Simulation summary

| compound | space group | functional | remark | magnetic moment [μB per formula unit] |
|---|---|---|---|---|
| rhombohedral FeLaO<sub>3</sub> | No. 167 | r²SCAN | other calculations of this phase find no net moment | 4.02 |